Computed values

SCAN+rVV10 predicts that SrAg3Al2 (P6/mmm) has a volume of the conventional unit cell of 120.5 Å³ and a number of atoms in the cell of 6. LDA gives Os$_{6}$AlSi (P4/mmm) a volume of the conventional unit cell of 109.3 Å³ and a number of atoms in the cell of 8.